Computed values

YHSe (P-6m2, No. 187) / r2SCAN+rVV10 / density 5.67 g cm⁻³ / energy relative to the most stable decomposition products -109 meV/atom / cohesive energy 4.82 eV/atom
RhVO4 (Cmm2, No. 35) / DFT (r2SCAN) / density 5.90 g cm⁻³ / cohesive energy 5.41 eV/atom / DOS at the Fermi level 0.112 per eV per atom
ZrWC2 (R-3m, No. 166), non-spin-polarized / DFT-PBE / density 10.76 g cm⁻³ / cohesive energy 7.98 eV/atom / DOS at the Fermi level 0.29 per eV per atom
LiSn (Imma) / DFT (r2SCAN) / density 5.04 g cm⁻³ / cohesive energy 2.73 eV/atom / DOS at the Fermi level 0.271 per eV per atom
RaBiO3 (Fm-3m, No. 225) / DFT (r2SCAN) / density 9.37 g cm⁻³ / cohesive energy 4.39 eV/atom / DOS at the Fermi level 0.034 per eV per atom
Na4NiFe3O8 (C2/m, No. 12) / DFT (r2SCAN) / density 4.47 g cm⁻³ / energy relative to the most stable decomposition products 52 meV/atom / cohesive energy 4.50 eV/atom
rhombohedral CsGeCl3 / DFT (r2SCAN) / density 3.19 g cm⁻³ / cohesive energy 3.23 eV/atom; vs observed: CsGeCl3 (hexagonal): density = 3.15 g/cm³ (298 K)
Rb2Nb2O5S (P4mm) / r2SCAN+rVV10 / density 4.39 g cm⁻³ / energy relative to the most stable decomposition products 69 meV/atom / cohesive energy 5.72 eV/atom
SrCuCrS3 (Cmcm, No. 63) / DFT (r2SCAN) / density 4.43 g cm⁻³ / energy relative to the most stable decomposition products 48 meV/atom / cohesive energy 4.30 eV/atom
Zr2CBr2 (P-3m1) / rev-vdW-DF2 / density 5.89 g cm⁻³ / energy relative to the most stable decomposition products -108 meV/atom / DOS at the Fermi level 0.24 per eV per atom
TlIrS2 (R-3m, No. 166) / r2SCAN+rVV10 / density 9.49 g cm⁻³ / cohesive energy 4.47 eV/atom / DOS at the Fermi level 0.063 per eV per atom
AlSbI5 (C2, No. 5), non-spin-polarized / r2SCAN+D4 / density 4.12 g cm⁻³
Li8PtN2 (P6/mmm) / r2SCAN+rVV10 / density 3.65 g cm⁻³ / energy relative to the most stable decomposition products 125 meV/atom / cohesive energy 2.96 eV/atom / DOS at the Fermi level 0.01 per eV per atom
Be3O2F2 (Cmc21, No. 36) / DFT (r2SCAN) / density 2.80 g cm⁻³ / energy relative to the most stable decomposition products 33 meV/atom / cohesive energy 5.86 eV/atom
Zr5MnPb3 (P63/mcm, No. 193) / DFT (r2SCAN) / density 9.49 g cm⁻³ / energy relative to the most stable decomposition products 50 meV/atom / cohesive energy 4.75 eV/atom / DOS at the Fermi level 0.68 per eV per atom
TbRhBi (P63mc, No. 186) / DFT (r2SCAN) / density 11.36 g cm⁻³ / energy relative to the most stable decomposition products 36 meV/atom / DOS at the Fermi level 0.73 per eV per atom
Ti2V2O9 (I4/m, No. 87) / DFT (r2SCAN) / density 2.16 g cm⁻³ / energy relative to the most stable decomposition products 49 meV/atom / cohesive energy 6.24 eV/atom
Ag2HgI4 (I-4) / r2SCAN+D4 / density 5.92 g cm⁻³ / energy relative to the most stable decomposition products -1 meV/atom; vs observed: density = 6.02 g/cm³
GeTe2 (Ibam, No. 72) / r2SCAN+rVV10 / density 5.25 g cm⁻³ / energy relative to the most stable decomposition products 61 meV/atom / cohesive energy 3.01 eV/atom / DOS at the Fermi level 0.13 per eV per atom
ordered Hf0.5Zr0.5I3 (Pmn21, No. 31) / r2SCAN+rVV10 / density 5.63 g cm⁻³ / energy relative to the most stable decomposition products -3 meV/atom / cohesive energy 3.73 eV/atom
MgO (Fm-3m) / r2SCAN+U / density 3.60 g cm⁻³; vs observed: density = 3.58 g/cm³ (Irtran 5)
SrPd5 (P6/mmm) / DFT-PBEsol / density 9.489 g cm⁻³ / mean NN distance 2.743 Å / unit cell dimension a 5.360 Å / lattice parameter c 4.358 Å / average first-shell bond length around the Pd site 2.675 Å; vs observed: density = 9.266 g/cm³ (Cu5Ca type), a = 5.411, c = 4.416 Å (Cu5Ca type, X-ray diffraction)
Ca2GaSn (Amm2, No. 38) / DFT (r2SCAN) / density 3.93 g cm⁻³ / energy relative to the most stable decomposition products 17 meV/atom / cohesive energy 3.25 eV/atom / DOS at the Fermi level 0.27 per eV per atom
Be2(BO3)F (R32, No. 155) / r2SCAN+rVV10 / density 2.26 g cm⁻³ / energy relative to the most stable decomposition products -47 meV/atom / cohesive energy 6.39 eV/atom